Computed values

Calculations on holes in Ba2LaSbO6 in C2/m with r²SCAN+SOC (remark: The holes are so heavy that they may hop rather than move in bands, which the calculation assumes) yield a Seebeck coefficient at 900 K and a carrier concentration of 1e+18 cm⁻³ of 885 μV/K, a Seebeck coefficient at 900 K and a carrier concentration of 1e+19 cm⁻³ of 687 μV/K, a Seebeck coefficient at 900 K and a carrier concentration of 1e+20 cm⁻³ of 489 μV/K and a Seebeck coefficient at 900 K and a carrier concentration of 1e+21 cm⁻³ of 291 μV/K.
With r²SCAN+rVV10, we obtain for half-Heusler ScRhTe a magnetic moment per atom of 0.00 μ_B/atom.